First-principles data

MgZn2WN4 (I-42m) (at 600 K) was studied in DFT (r2SCAN), where its frequency below which heat is carried in 100 nm grains (50%) equals 85 cm-1 and its frequency below which heat is carried in 100 nm grains (90%) equals 142 cm-1.
S3Se3Zr2 (Pm, monoclinic) (600 K) was studied in r²SCAN+rVV10, where its frequency below which heat is carried in 100 nm grains (50%) equals 60 cm-1 and its frequency below which heat is carried in 100 nm grains (90%) equals 145 cm-1.
Ga2Se3TeZn (P1, triclinic) (300 K) was studied in r²SCAN+rVV10, where its frequency below which heat is carried in 100 nm grains (50%) equals 48 cm-1 and its frequency below which heat is carried in 100 nm grains (90%) equals 86 cm-1.
Sr3CuPtO6 (strontium copper platinum oxide) (C2/c, monoclinic) (600 K) was studied in DFT (r2SCAN), where its frequency below which heat is carried in 100 nm grains (50%) equals 69 cm-1 and its frequency below which heat is carried in 100 nm grains (90%) equals 188 cm-1.
LaP5 (lanthanum pentaphosphide) (P21/m, monoclinic) (300 K) was studied in DFT (r2SCAN), where its frequency below which heat is carried in 100 nm grains (50%) equals 67 cm-1 and its frequency below which heat is carried in 100 nm grains (90%) equals 171 cm-1.
RhSSb (P213, cubic) (600 K) was studied in DFT (r2SCAN), where its frequency below which heat is carried in 100 nm grains (50%) equals 77 cm-1 and its frequency below which heat is carried in 100 nm grains (90%) equals 130 cm-1.
Within DFT (r2SCAN), AsMgPSi (I212121, orthorhombic) (600 K) is found to have a frequency below which heat is carried in 100 nm grains (50%) of 72 cm-1 and a frequency below which heat is carried in 100 nm grains (90%) of 187 cm-1.
Within r²SCAN+rVV10, Ga4GeSb2Se (I-42m, tetragonal) (600 K) is found to have a frequency below which heat is carried in 100 nm grains (50%) of 52 cm-1 and a frequency below which heat is carried in 100 nm grains (90%) of 109 cm-1.
BaBrMnO2 (Cmcm, orthorhombic) (600 K) was studied in r²SCAN+U, where its frequency below which heat is carried in 100 nm grains (50%) equals 108 cm-1 and its frequency below which heat is carried in 100 nm grains (90%) equals 499 cm-1.
Sr3Ge2O7 (I4/mmm) (at 300 K) was studied in DFT (r2SCAN), where its frequency below which heat is carried in 100 nm grains (50%) equals 110 cm-1 and its frequency below which heat is carried in 100 nm grains (90%) equals 357 cm-1.
Within r²SCAN+rVV10, YbI2 (ytterbium(II) iodide) (P-3m1, trigonal) (300 K) is found to have a frequency below which heat is carried in 100 nm grains (50%) of 32 cm-1 and a frequency below which heat is carried in 100 nm grains (90%) of 56 cm-1.
Within r²SCAN+rVV10, GeHfTe4 (Cmc21, orthorhombic) (600 K) is found to have a frequency below which heat is carried in 100 nm grains (50%) of 38 cm-1 and a frequency below which heat is carried in 100 nm grains (90%) of 81 cm-1.
C5A3 (pentacalcium trialuminate) (600 K) was studied in DFT (r2SCAN), where its frequency below which heat is carried in 100 nm grains (50%) equals 76 cm-1 and its frequency below which heat is carried in 100 nm grains (90%) equals 427 cm-1.
Within DFT (r2SCAN), Ba2Sc2O5 (barium scandium oxide) (Ima2, orthorhombic) (300 K) is found to have a frequency below which heat is carried in 100 nm grains (50%) of 58 cm-1 and a frequency below which heat is carried in 100 nm grains (90%) of 370 cm-1.
Within DFT (r2SCAN), Ca4N4Si (P21/c, monoclinic) (300 K) is found to have a frequency below which heat is carried in 100 nm grains (50%) of 78 cm-1 and a frequency below which heat is carried in 100 nm grains (90%) of 242 cm-1.
Ca6S5 (C2/m) (at 600 K) was studied in r²SCAN+rVV10, where its frequency below which heat is carried in 100 nm grains (50%) equals 102 cm-1 and its frequency below which heat is carried in 100 nm grains (90%) equals 192 cm-1.
Within DFT (r2SCAN), BiIn2IrO8 (bismuth indium iridium oxide) (Cmmm, orthorhombic) (300 K) is found to have a frequency below which heat is carried in 100 nm grains (50%) of 92 cm-1 and a frequency below which heat is carried in 100 nm grains (90%) of 208 cm-1.
Sr3ZnPtO6 (strontium zinc platinum oxide) (R-3c, rhombohedral) (300 K) was studied in DFT (r2SCAN), where its frequency below which heat is carried in 100 nm grains (50%) equals 72 cm-1 and its frequency below which heat is carried in 100 nm grains (90%) equals 303 cm-1.
BaSrMn2O5 (barium strontium manganese oxide) (P4/mmm, tetragonal) (600 K) was studied in r²SCAN+U, where its frequency below which heat is carried in 100 nm grains (50%) equals 98 cm-1 and its frequency below which heat is carried in 100 nm grains (90%) equals 288 cm-1.
Within DFT (r2SCAN), MgWO4 (magnesium tungsten oxide) (P2/c, monoclinic) (300 K) is found to have a frequency below which heat is carried in 100 nm grains (50%) of 81 cm-1 and a frequency below which heat is carried in 100 nm grains (90%) of 306 cm-1.
Bi2MgPdO6 (bismuth magnesium palladium oxide) (P21/c, monoclinic) (300 K) was studied in DFT (r2SCAN), where its frequency below which heat is carried in 100 nm grains (50%) equals 51 cm-1 and its frequency below which heat is carried in 100 nm grains (90%) equals 219 cm-1.
Within DFT (r2SCAN), ClLuO3Se (Pnma, orthorhombic) (300 K) is found to have a frequency below which heat is carried in 100 nm grains (50%) of 48 cm-1 and a frequency below which heat is carried in 100 nm grains (90%) of 162 cm-1.
MgO7Se2 (P-1, triclinic) (300 K) was studied in DFT (r2SCAN), where its frequency below which heat is carried in 100 nm grains (50%) equals 54 cm-1.
Within r²SCAN+rVV10, Ba2YInS5 (barium yttrium indium sulfide) (Cmc21, orthorhombic) (300 K) is found to have a frequency below which heat is carried in 100 nm grains (50%) of 54 cm-1 and a frequency below which heat is carried in 100 nm grains (90%) of 131 cm-1.
Ba3LaS4 (barium lanthanum sulfide) (P2/c, monoclinic) (600 K) was studied in r²SCAN+rVV10, where its frequency below which heat is carried in 100 nm grains (50%) equals 54 cm-1 and its frequency below which heat is carried in 100 nm grains (90%) equals 77 cm-1.
Within r²SCAN+rVV10, K4SbSe8Y3 (R-3m, rhombohedral) (600 K) is found to have a frequency below which heat is carried in 100 nm grains (50%) of 56 cm-1 and a frequency below which heat is carried in 100 nm grains (90%) of 135 cm-1.
Be3Mn4Ge3O12S (P-43n) (at 600 K) was studied in r²SCAN+U, where its frequency below which heat is carried in 100 nm grains (50%) equals 59 cm-1 and its frequency below which heat is carried in 100 nm grains (90%) equals 145 cm-1.
Within DFT (r2SCAN), GeNb2O6 (R3m, rhombohedral) (300 K) is found to have a frequency below which heat is carried in 100 nm grains (50%) of 60 cm-1 and a frequency below which heat is carried in 100 nm grains (90%) of 221 cm-1.
Within DFT (r2SCAN), Sc4OsCl4 (scandium osmium chloride) (C2/c, monoclinic) (600 K) is found to have a frequency below which heat is carried in 100 nm grains (50%) of 56 cm-1 and a frequency below which heat is carried in 100 nm grains (90%) of 159 cm-1.
sodalite-type Al3ClLi4O12Si3 (300 K) was studied in DFT (r2SCAN), where its frequency below which heat is carried in 100 nm grains (50%) equals 74 cm-1 and its frequency below which heat is carried in 100 nm grains (90%) equals 215 cm-1.
Ba6Lu2W3O18 (barium lutetium tungsten oxide) (R-3m, rhombohedral) (600 K) was studied in DFT (r2SCAN), where its frequency below which heat is carried in 100 nm grains (50%) equals 65 cm-1 and its frequency below which heat is carried in 100 nm grains (90%) equals 311 cm-1.
CoNb2S6 (cobalt niobium sulfide) (P-1, triclinic) (600 K) was studied in r²SCAN+rVV10, where its frequency below which heat is carried in 100 nm grains (50%) equals 85 cm-1 and its frequency below which heat is carried in 100 nm grains (90%) equals 204 cm-1.